Simulation summary

At the r2SCAN+D3(BJ)-ATM+SOC level, Rb2BaThTe4 (P2/m) shows a cell volume V (Z = 1) of 339.4 Å³.

At the PET-OMat-S (machine-learned potential) level, NbSiBi (#129) shows a unit-cell volume of 119.6 Å³, a number of formula units Z of 2 and a volume per atom of 19.93 Å³.

According to DFT (LDA), magnesium germanium nitride (MgGeN2) (#122) has a unit cell volume of 183.4 Å³ and a number of formula units Z of 4.

According to DFT (PBEsol), PdCdF6 (R-3) has a unit cell volume (hexagonal axes) of 325.5 Å³, a number of formula units Z of 3 and a volume per atom of 13.56 Å³.

According to MACE-MPA-0 (machine-learned potential), Co5Pd2 (#12) has a unit cell volume (14 atoms) of 173.0 Å³.

According to MS1, PbGe2Si5 (#156) has a cell volume V (8 atoms) of 182.0 Å³.

At the r2SCAN+rVV10 level, Y2NBr2 (#164) shows a volume of the conventional unit cell (5 atoms) of 111.3 Å³.

At the DFT (PBE) level, Ta2W2Ni (I4/mmm) shows a volume of the conventional unit cell of 159.5 Å³, a number of atoms in the cell of 10 and a volume per atom of 15.95 Å³.

According to DFT (r2SCAN), CsPtO6I (#149) has a unit-cell volume (9 atoms) of 160.1 Å³.

According to PET-MAD-S 1.6 (machine-learned potential), La5In3 (#193) has a volume of the conventional unit cell (16 atoms) of 546.3 Å³.

At the hybrid DFT (HSE06) level, LaNiAs (P63/mmc) shows a cell volume of 122.1 Å³ and a number of formula units Z of 2.

At the DFT (r2SCAN) level, KNa2AgO2 (Pnnm) shows a cell volume (12 atoms) of 215.5 Å³ and a volume per atom of 17.96 Å³.